Computed values

* Zr3O (R-3c): DFT-r2SCAN net magnetic moment 0.00 μB/formula unit
* MnTi2GeO6 (R3, #146): r2SCAN+U net magnetic moment 0.00 μB/formula unit